{"compound": "ScPdZn", "space_group": "I4mm", "method": "DFT-r2SCAN", "dip position in the reflection spectrum [nm]": 400, "R_min at the reflectivity dip [%]": 38}